Calculated properties

HfNb2VO8 (Pmmm) by PBE+U (remark: another spin order may be lower) -> magnetic moment 2.18 μB/formula unit
Pr2MnZrO6 (P21/c) by r2SCAN+U (remark: 4f moments left out) -> magnetic moment 0.00 μB/formula unit
V12SnGe3 (Pmmm) by r2SCAN -> magnetic moment 1.86 μB/formula unit
Y6VBi2 (P-62m) by r2SCAN+rVV10 -> magnetic moment 0.16 μB/formula unit
aluminium fluoride (AlF3) (P213) by r2SCAN -> magnetic moment 0.00 μB/formula unit
ZrMnNi6 (P4/mmm) by PBEsol+SOC -> magnetic moment 4.29 μB/formula unit
Mn3FeNi4 (I4/mmm) by r2SCAN -> magnetic moment 17.33 μB/formula unit
cubic uranium nitride by PBE -> magnetic moment 1.3 μB/formula unit
NiCoO4 (P2/m) by r2SCAN+U -> magnetic moment 0.00 μB/formula unit
Cu5FeRh6O13 (P21) by r2SCAN+U -> magnetic moment 0.00 μB/formula unit
Cs2OsI2Cl4 (I4/mmm) by r2SCAN+rVV10 -> magnetic moment 0.00 μB/formula unit
NpS (Fm-3m) by HSE06 (remark: another spin order may be lower) -> magnetic moment 3.78 μB/formula unit
NaMnSiO4 (Pnma) by r2SCAN -> magnetic moment 4.00 μB/formula unit
thorium tritelluride (ThTe3) (Cmcm) by rev-vdW-DF2 -> magnetic moment 0.00 μB/formula unit
EuGe2-type calcium disilicide by r2SCAN -> magnetic moment 0.00 μB/formula unit
MgTi3Fe8 (R3m) by r2SCAN (remark: doubtful; another spin order may be lower) -> magnetic moment 13.90 μB/formula unit
Ba2CeCu4O8 (Cmmm) by r2SCAN+U -> magnetic moment 0.00 μB/formula unit
PbTh3O7 (P21/m) by r2SCAN -> magnetic moment 0.00 μB/formula unit
CrNbO (P4/nmm) by r2SCAN -> magnetic moment 0.00 μB/formula unit
HfSe (P-6m2) by PBE -> magnetic moment 0.00 μB/formula unit
Cs3Rb(O2)2 (C2) by r2SCAN+rVV10 -> magnetic moment 0.00 μB/formula unit
CsPt2Zn2 (I4/mmm) by r2SCAN -> magnetic moment 0.00 μB/formula unit
Ca4HfAs4 (R3) by r2SCAN -> magnetic moment 0.00 μB/formula unit
CrBr2 (P42/mnm) by vdW-DF-C09 -> magnetic moment 4.00 μB/formula unit
KMgCoH6 (C2/m) by PBE -> magnetic moment 0.00 μB/formula unit
Ta5Ni6Sn6 (Cm) by r2SCAN -> magnetic moment 0.00 μB/formula unit
NbTi2O6 (C222) by r2SCAN (remark: another spin order may be lower) -> magnetic moment 1.00 μB/formula unit
CrRh3 (Pm-3m) by PBEsol (remark: other calculations of this phase find no net moment) -> magnetic moment 1.13 μB/formula unit
La3AlGe (Pmc21) by r2SCAN -> magnetic moment 0.01 μB/formula unit
lithium pertechnetate (LiTcO4) (Cmcm) by r2SCAN -> magnetic moment 0.00 μB/formula unit
Zn2AlSbN4 (I-4) by r2SCANh -> magnetic moment 0.00 μB/formula unit
CaMg2Cl6 (R-3) by r2SCAN+rVV10 -> magnetic moment 0.00 μB/formula unit